First-principles data

Task: estimate the DFT-r2SCAN result for Ba4CoO5 (Cmcm).
Answer: total magnetic moment 0.00 μB/formula unit

Q: What does DFT-PBEsol give for tetragonal Ba₂Fe₂OSe₂F₂ (I4/mmm) (remark: other calculations of this phase find no net moment)?
A: The net moment per formula unit is 7.90 μB.

Q: What does DFT-PBE give for rhombohedral AuVO₂ (R3̄m) (remark: another spin order may be lower)?
A: The magnetic moment is 1.06 μB/formula unit.

Task: estimate the r2SCAN+U result for monoclinic Co₈(IO₃F)(SO₄)₇ (Cm).
Answer: magnetic moment 0.00 μB per formula unit

Task: estimate the DFT-r2SCAN result for MgSiO₃ orthopyroxene.
Answer: total magnetic moment 0.00 μB/formula unit

Q: What does DFT-PBEsol give for Ta2Ir5Mn (Amm2) (remark: another spin order may be lower)?
A: The magnetic moment per formula unit is 2.15 μB.

Q: What does DFT-r2SCAN give for MnFePd4 (Cmmm)?
A: The magnetic moment is 0.00 μB per formula unit.

Q: What does vdW-DF-cx give for orthorhombic Cs₂CuCl₄ (Pnma) (remark: in its own antiferromagnetic order)?
A: The net magnetic moment is 0.00 μB/formula unit.